Simulation summary

## Ru₅Nb₄Mg (space group P4/mmm, #123)
r2SCAN results
resistivity times mean free path along worst axis: 65.9 ×10⁻¹⁶ Ω m²
spin polarisation of current: -2 %

## Sr₂B₂S₅ (space group P1, #1), neutral sulfur interstitial (Sᵢ), 36-atom supercell, referenced to the pure elements
vdW-DF2 results
remark: doubtful: it includes the strain energy of another functional's geometry
formation energy: 0.17 eV

## Sc2RhSn (space group P4/mmm)
r2SCAN results
mean Bader charge (Sc): 1.47 e
mean Bader charge (Rh): -1.78 e
mean Bader charge (Sn): -1.16 e

## α-strontium metatantalate, rhenium substitutional on tantalum (ReTa), substituted fraction x = 1/8
DSH results
remark: doubtful: differences from other cells or methods may come from unequal k-meshes, smearings or other settings
largest spin moment on one atom: 1.124 μB

## Al₄SiO₈ (space group C2/m, #12)
DD-RSH-CAM results
calculated band gap: 8.89 eV
observed: Al4SiO8 (mullite, Pbam): band gap 7.7 eV (single crystal, electron energy loss)

## Ba2MnHfO6 (space group Fm-3m)
r²SCAN+U results
field gradient Vzz (Ba): 0.006 ×10²¹ V/m²
field gradient's asymmetry (Ba): 0.00
quadrupole coupling size (Ba): 0.035 MHz
highest NQR line (Ba): 0.018 MHz
field gradient Vzz (Mn): 0.031 ×10²¹ V/m²
field gradient's asymmetry (Mn): 0.00

## C₈H₁₆N₂O₆ (space group P2₁/c, #14)
r²SCAN+rVV10 results
energy above hull: 173 meV/atom
cohesive energy: 4.43 eV/atom
density: 1.57 g/cm³

## N₂H₈P₂O₆F₂ (space group C2/c, #15)
r²SCAN+rVV10 shifted to the HSE06 gap results
onset of direct absorption at 1 per μm: 8.40 eV
calculated onset above band gap: 0.68 eV
onset of direct absorption at 10 per μm: 9.49 eV
direct absorption at 589 nm: 0.00 per μm
efficiency of an ideal solar cell 0.5 μm thick by direct absorption: 0.0 %

## C18H6F18N2 (space group P-1)
r²SCAN+rVV10 shifted to the HSE06 gap results
refractive index at long wavelengths: 1.63
electronic permittivity: 2.67
refractive index at 589 nm: 1.67
birefringence at long wavelengths: 0.297
birefringence at 589 nm: 0.356
Abbe number: 20

## a-AgGeSbTe (atomic ratio Ag:Ge:Sb:Te = 13:19:38:30)
r²SCAN+rVV10 results
remark: a learned potential made the glass
density: 6.28 g/cm³

## Tl2CS3 (space group C2/c)
r²SCAN+rVV10 results
vibrational free energy (50 K): 43 meV/atom
vibrational free energy (100 K): 35 meV/atom
vibrational free energy (200 K): 8 meV/atom
vibrational free energy (298 K): -29 meV/atom
vibrational free energy (600 K): -180 meV/atom
vibrational free energy (1000 K): -436 meV/atom

## GaIrBa (space group P4/nmm, #129)
r²SCAN+rVV10 results
bulk modulus: 34 GPa

## HIO₃ (hydrogen iodate) (space group P2₁2₁2₁, #19)
r²SCAN+rVV10 results
highest phonon frequency: 3182 cm-1
highest longitudinal phonon frequency at gamma: 3182 cm-1
mean phonon frequency: 600 cm-1
Debye temperature of the mean phonon frequency: 1151 K
widest phonon gap: 1915 cm-1
zero point energy: 111.6 meV/atom

## TiAl3-type InPd₃ (space group I4/mmm, #139), uniaxial strain ∥ [100]: -3%
TASK results
density of states within about 0.2 eV of the Fermi level: 0.369 states/eV per atom
mean Fermi velocity: 7.227 10⁵ m/s

## Sc2PtAl8 (space group P4/mmm)
r2SCAN results
calculated band gap with spin-orbit coupling: 0.00 eV

## Zr6CO (space group R32)
r2SCAN results
field gradient Vzz (C): -0.18 ×10²¹ V/m²
field gradient's asymmetry (C): 0.00
field gradient Vzz (O): -0.20 ×10²¹ V/m²
field gradient's asymmetry (O): 0.00
quadrupole coupling size (O): 0.125 MHz
highest NQR line (O): 0.037 MHz

## AlPd₇ (space group I4/mmm, #139), lattice fixed to that of Ag₇Al
OFR2 results
density of states within about 0.2 eV of the Fermi level: 1.304 states/eV per atom

## BiRh₄Y (space group F4̄3m, #216)
r2SCAN results
permittivity at 633 nm (ε1): -13
permittivity at 633 nm (ε2): 25

## CuYbSb₂ (101) (space group P4/nmm, #129), thickness t = 11.7 Å
r2SCAN results
remark: doubtful
density of states within about 0.2 eV of the Fermi level: 1.411 states/eV per atom

## TmAgS2 (space group I41md)
r2SCAN results
remark: without LO-TO splitting
highest zone-center phonon: 296 cm⁻¹

## MnYSi₂ (space group P2₁/m, #11)
r2SCAN results
plasma frequency: 2.62 eV
rms Fermi velocity: 3.39 ×10⁵ m/s
resistivity times mean free path: 25.4 ×10⁻¹⁶ Ω m²
lowest plasma frequency: 2.18 eV
highest plasma frequency: 3.02 eV
resistivity times mean free path along best axis: 20.2 ×10⁻¹⁶ Ω m²

## AlRh₆Mn₅ (space group Immm, #71)
r2SCAN results
resistivity times mean free path along worst axis: 22.9 ×10⁻¹⁶ Ω m²

## PbSe(110)/MoO₃(100) stack
r²SCAN+rVV10 with HSE06 band edges results
valence offset (film less substrate): 3.08 eV

## Zr₅CBi₃ (space group P6₃/mcm, #193)
r2SCAN results
absorption of a small sphere in water (400 to 700 nm): 14 μm²/μm³
absorption of a small sphere in water (700 to 1350 nm): 4.9 μm²/μm³